DFT results

- Sc4NS2 [Cmmm]: r2SCAN meta-GGA DOS at the Fermi level 0.40 per eV per atom